Computed values

We ran PET-OMAD-S (machine-learned potential) on Ag1 Ba1 Bi1 (P6$_3$/mmc) and found that its unit cell volume (6 atoms) is 192.5 Å³. We ran MS2 on Al1 B1 Ti3 (Pm$\bar{3}$m) and found that its unit cell volume (Z = 1) is 77.02 Å³. When Mg6 Se8 Ti1 (Fm$\bar{3}$m) is calculated with PBEsol, the unit cell volume (Z = 4) is 1269 Å³ and the volume per atom is 21.16 Å³. We ran PET-OMat-S (machine-learned potential) on C2 Hf1 Ta1 (P$\bar{4}$m2) and found that its unit cell volume (Z = 1) is 59.85 Å³.